crystal  symmetry  case  functional  remark  result
BaAl2(P2O7)2  P-1  self-trapped hole  r2SCAN  -  E_ST 0.91 eV; level position above the VBM 2.40 eV; lattice deformation energy 1.49 eV
Pt7AlSn2  I4/mmm, #139  -  r2SCAN  -  Pt 5d orbital occupancy per atom 9.0; platinum 5d band centre (filled states only, Fermi level at zero) -3.29 eV; Al 3p orbital occupancy per atom 2.1; aluminum 3p band centre (filled states only, Fermi level at zero) -4.96 eV; Sn 5s orbital occupancy per atom 1.4; tin 5s band centre (filled states only, Fermi level at zero) -8.14 eV
BiCrF5  C2/c, #15  -  r2SCAN+U  -  V_zz at the Bi nucleus -8.15 ×10²¹ V/m²; Bi quadrupolar asymmetry parameter η_Q 0.24; Bi NQCC (absolute value) 83.2 MHz; highest pure quadrupole resonance frequency of bismuth 13.8 MHz; V_zz at the Cr nucleus -4.29 ×10²¹ V/m²; Cr quadrupolar asymmetry parameter η_Q 0.13
SrPd2Ga5  Immm, #71  -  r2SCAN  metallic, and in good metals electrons carry most of the heat  electronic thermal conductivity from the Wiedemann–Franz law at 300 K 31 W/(m K); bulk/shear modulus ratio 2.11; longitudinal sound velocity 4.24 km s⁻¹; v_t 2.28 km s⁻¹; mean sound velocity v_m 2.55 km s⁻¹; Debye characteristic temperature 286 K; κ_min 0.69 W/(m K)